Calculated properties

Al2 Cu1 Ni2 Pd1 (space group Amm2, #38) by PBEsol → conventional cell volume (12 atoms) 147.5 Å³
Hg1 Rh2 Te1 (space group P-6m2, #187) by r²SCAN+rVV10 → cell volume V 76.72 Å³, number of formula units Z 1
Fe1 In1 O5 Sr2 (space group Ima2, #46) by r2SCAN → unit cell volume (Z = 4) 508.3 Å³
Se1 Zn1 (space group P6<sub>2</sub>22, #180) by PBE+D3 → unit cell volume 126.4 Å³, number of atoms in the cell 6
Hf2MnFeIr2Al2 (space group P-4m2) by PBEsol → unit cell volume (8 atoms) 115.2 Å³
In3 Sc2 Se6 Tm1 (space group C2/m, #12) by r²SCAN+rVV10 → unit cell volume 617.3 Å³, number of atoms in the cell 24
O4 Pd3 (space group Cmmm, #65) by GAM → cell volume V 187.8 Å³, number of atoms in the cell 14
Eu1 Ir1 Si3 (space group I4mm, #107) by r2SCAN → conventional cell volume (10 atoms) 176.0 Å³, volume per atom 17.60 Å³
Hg2ZnTe3 (space group I-4m2) by r2SCAN → unit cell volume (Z = 2) 396.5 Å³, volume per atom 33.04 Å³
PbSnSeTe (space group R3m) by MACE-MPA-0 (machine-learned potential) → cell volume V (hexagonal axes) 380.6 Å³, number of formula units Z 3
O4 Tl3 V1 (space group P-3, #147) by r²SCAN+rVV10 → volume of the unit cell (16 atoms) 315.0 Å³
F4 Li6 O1 (space group Cmcm, #63) by r2SCAN → unit-cell volume 359.5 Å³, number of atoms in the cell 44
Cd1 O4 Sn1 Zn2 (space group Pmm2, #25) by MACE-MPA-0 (machine-learned potential) (remark: doubtful: it relaxed to a cell whose proportions differ from the given one's by over 8%) → cell volume (Z = 1) 154.5 Å³, volume per atom 19.31 Å³
Ga1 Nb4 S8 (space group F-43m, #216) by vdW-DF2 → conventional cell volume (Z = 4) 1099 Å³, volume per atom 21.13 Å³
Fr5HCl4 (space group I4/m) by mBEEF → unit cell volume 907.1 Å³, number of atoms in the cell 20, volume per atom 45.35 Å³
Al1 O3 Sc1 (space group P3m1, #156) by PBE+D3(BJ) → unit cell volume (Z = 1) 55.73 Å³
Ir1 La1 Si1 (space group P4/nmm, #129) by vdW-DF-cx → cell volume 124.7 Å³, number of atoms in the cell 6
BaCuSF (space group P4/nmm) by r²SCAN+rVV10 → conventional cell volume 149.3 Å³, number of atoms in the cell 8, volume per atom 18.66 Å³
C1 Ga2 S1 (space group R3m, #160) by SevenNet-l3i5+D3(BJ) (machine-learned potential) → cell volume V (hexagonal axes) 188.9 Å³, number of formula units Z 3
Be1 Hf1 Mn1 O4 (space group Pnma, #62) by r²SCAN+U → cell volume V (28 atoms) 312.5 Å³
Pt9 Si1 (space group Cmcm, #63) by r2SCAN → cell volume (Z = 4) 615.2 Å³, volume per atom 15.38 Å³
Al7 In2 Ni6 (space group R3, #146) by PBE → cell volume V (hexagonal axes) 666.8 Å³, number of atoms in the cell 45, volume per atom 14.82 Å³
scheelite-type CaZnF<sub>4</sub> by PBEsol → unit-cell volume 303.1 Å³, number of formula units Z 4
CuAlI4 (space group I-4) by N12 (remark: doubtful: it relaxed to a cell whose proportions differ from the given one's by over 8%) → unit-cell volume 487.8 Å³, number of atoms in the cell 12, volume per atom 40.65 Å³
Al24 Ca16 Cr3 Mo1 O64 (space group I-4, #82) by r2SCAN → unit cell volume 3210 Å³, number of atoms in the cell 216
As2 Bi2 Rh3 (space group P2<sub>1</sub>/c, #14) by r2SCAN → volume of the conventional unit cell (Z = 2) 283.1 Å³, volume per atom 20.22 Å³
RbNa2Au3Bi2 (space group R-3m) by HSE06 → volume of the unit cell (hexagonal axes) 690.5 Å³, number of atoms in the cell 24
AlB2-type VB2 (space group P6/mmm) by revPBE → unit cell volume (Z = 1) 23.98 Å³
MgZr5In3 (space group P63/mcm) by r2SCAN → conventional cell volume (18 atoms) 399.2 Å³, volume per atom 22.18 Å³
TaHf2C3 (space group P-3m1) by PBE → unit-cell volume (Z = 1) 72.61 Å³, volume per atom 12.10 Å³
Hf3S5 (space group P-1) by r²SCAN+rVV10 → volume of the unit cell 656.6 Å³, number of atoms in the cell 32, volume per atom 20.52 Å³
Cu3 Pt3 Sb1 Sn1 (space group Pmm2, #25) by SevenNet-l3i5 (machine-learned potential) → unit-cell volume 127.6 Å³, number of atoms in the cell 8